DFT results

RuScCa2O6 (No. 12) / DFT-r2SCAN (remark: another spin order may be lower) / M_tot 3.0 μB per formula unit
TaW3 (Fm-3m) / DFT-r2SCAN / total magnetic moment per formula unit 0.00 μ_B
Cs3GdF6 (I4/m) / DFT-r2SCAN / magnetic moment per formula unit 7.0 μB
CaB2TeO6 (No. 2) / DFT-r2SCAN / total magnetic moment 0.00 μB/formula unit